First-principles data

orthorhombic La₂CuGa₃ (Fmmm) was studied in DFT (r2SCAN), where its wavelength of the dip in reflectivity equals 670 nm and its reflectance at the dip equals 43 %. Within r²SCAN+rVV10, monoclinic La₆PdSe₅ (C2/m) is found to have a wavelength of the dip in reflectivity of 580 nm and a reflectance at the dip of 16 %.